Within r²SCAN, tetragonal Sc4NiAg3 [P4/mmm] is found to have a field gradient Vzz (Ni) of 0.53 ×10²¹ V/m², a field gradient's asymmetry (Ni) of 0.00, a quadrupole coupling size (Ni) of 2.08 MHz and a highest NQR line (Ni) of 1.04 MHz.
Within r²SCAN, hexagonal YCuSn [P63/mmc] is found to have a field gradient Vzz (Y) of -1.43 ×10²¹ V/m², a field gradient's asymmetry (Y) of 0.00, a field gradient Vzz (Cu) of 4.26 ×10²¹ V/m², a field gradient's asymmetry (Cu) of 0.00, a quadrupole coupling size (Cu) of 22.7 MHz and a highest NQR line (Cu) of 11.3 MHz.